DFT results

We ran r2SCAN on a (0001)-oriented LaRh3 surface (P6_3/mmc, no. 194) and found that its surface energy σ is 1.5 J m⁻².
We ran r2SCAN on a (201)-oriented bismuth copper oxytelluride surface (P4/nmm, no. 129) and found that its surface energy σ is 0.4 J m⁻².
When a (02-21)-oriented silver tantalate surface (R-3c, no. 167) is calculated with r2SCAN, the surface energy σ is 1.0 J m⁻².
When the (10-1) surface of (HI)(I2) (P2_1/c, no. 14) is calculated with r2SCAN+rVV10, the surface energy σ is 0.1 J m⁻².
When the (10-10) surface of Hf10Ga3Sb3 (P-62m) is calculated with r2SCAN, the surface energy σ is 1.6 J m⁻².
We ran r2SCAN+rVV10 on a (10-10)-oriented BaCuAs surface (P6_3/mmc, no. 194) (outermost layer half a layer of Ba, subsurface CuAs) and found that its surface energy σ is 1.1 J m⁻².
When a (100)-oriented alpha-MnC2O4·2H2O surface (outermost layer H, subsurface O) is calculated with r2SCAN+U+rVV10, the surface energy σ is 0.3 J m⁻².
We ran r2SCAN on a (10-12)-oriented TaMo2 surface (P-3m1, no. 164) and found that its surface energy σ is 3.2 J m⁻².
When a (110)-oriented chalcopyrite silver gallium disulfide surface (I-42d, no. 122) is calculated with r2SCAN+rVV10, the surface energy σ is 0.6 J m⁻².
When a (100)-oriented La11ScGa20O48 surface (F222, no. 22) is calculated with r2SCAN, the surface energy σ is 1.4 J m⁻².
When a (21-31)-oriented Ag3Au3Ge4Si6P12 surface (R3m, no. 160) is calculated with r2SCAN (remark: may be polar), the surface energy σ is 1.0 J m⁻².
When a (11-20)-oriented CdAl4As4Se surface (R3m, no. 160) is calculated with r2SCAN+rVV10, the surface energy σ is 0.8 J m⁻².
When a (021)-oriented Ag2Cd2P3S9 surface (C2/m, no. 12) is calculated with r2SCAN, the surface energy σ is 0.1 J m⁻².
When the (001) surface of Tb6IrBr10 (P-1) (ending in Br over Br and Br) is calculated with r2SCAN+rVV10, the surface energy σ is 0.2 J m⁻².
When a (331)-oriented elemental lead surface (Fm-3m, no. 225) is calculated with r2SCAN, the surface energy σ is 0.3 J m⁻². When Pb (fcc, Fm-3m) is measured, the mean surface energy is 0.6 J/m².
We ran r2SCAN+D4 on a (110)-oriented Ta3S2 surface (I4/mmm, no. 139) and found that its surface energy σ is 1.5 J m⁻².